Compound	Symmetry	Method	Result
HgMnSSe	#8	LDA	net magnetic moment 0.00 μB per formula unit
CsInS₂ (cesium indium sulfide)	#15	r2SCAN+rVV10	magnetic moment 0.00 μB/formula unit